DFT results

formula & space group & method & result \\
\hline
iodine trifluoride & Pnma & r2SCAN+rVV10 & hull distance 101 meV atom⁻¹; atomisation energy per atom 2.48 eV/atom; crystallographic density D$_{x}$ 4.67 g cm⁻³; SOC-corrected formation energy -1.458 eV/atom \\
magnesium tetraboride & Pnma & vdW-DF-cx & calculated smallest valence-to-conduction band separation at the same k-point 0.77 eV \\